crystal & space group & functional & remark & result \\
\hline
BiSb₂Te₃ & P3̄m1, trigonal & r²SCAN+rVV10 & - & E_above_hull 7 meV per atom; cohesive energy 2.77 eV atom⁻¹; density of states at the Fermi energy 0.015 per eV per atom; bare linear specific-heat coefficient γ_b 0.18 mJ/(mol K²); density 6.95 g/cm³; ΔH_f (incl. SOC) -0.127 eV atom⁻¹ \\
glassy Si₀.₇Al₀.₃O₁.₀₂₃N₀.₅₅₁ & - & r²SCAN+rVV10 & a learned potential made the glass & phonon entropy S_ph (T = 300 K) 1.48 k_B per atom; zero-point vibrational energy 103 meV per atom \\
NbSi & P212121 & r2SCAN meta-GGA & - & E_above_hull 110 meV per atom; cohesive energy 6.09 eV atom⁻¹; density of states at the Fermi energy 0.36 per eV per atom; bare linear specific-heat coefficient γ_b 1.70 mJ/(mol K²); density 6.39 g/cm³ \\
Tl3PaSb3S8 & R-3m & r²SCAN+rVV10 & - & E_above_hull 64 meV per atom; cohesive energy 3.79 eV atom⁻¹; density of states at the Fermi energy 0.07 per eV per atom; bare linear specific-heat coefficient γ_b 2.6 mJ/(mol K²); density 5.94 g/cm³; ΔH_f (incl. SOC) -0.631 eV atom⁻¹ \\